DFT results

- SrBi2Ta2O9 (Cmc21), electrons: HSE06+SOC (S²σ/τ)_max at T = 300 K 5.4 ×10¹⁰ W/(m K² s), (S²σ/τ)_max at T = 600 K 16 ×10¹⁰ W/(m K² s), (S²σ/τ)_max at T = 900 K 27 ×10¹⁰ W/(m K² s)
- Ge7Si25 (P1), Si vacancy, site 1a at 0.87 0.88 0.13, in the growth that favours it most: r2SCAN with HSE06 band edges (remark: further charges may be stable) defect formation energy ΔHD,q (q = -1, EF = EV) 3.88 eV, defect formation energy ΔHD,q (q = -2, EF = EV) 4.76 eV, defect formation energy ΔHD,q (q = -3, EF = EV) 6.17 eV
- cubic Ba2LaSbO6 (Pn-3): r2SCAN meta-GGA (remark: has imaginary modes) most negative phonon frequency -71 cm⁻¹, maximum phonon frequency 735 cm⁻¹
- filled skutterudite YFe4P12, Se-on-P substitution, 4.17% Se: r2SCAN meta-GGA density of states within about 0.4 eV of the Fermi energy 0.463 states/eV per atom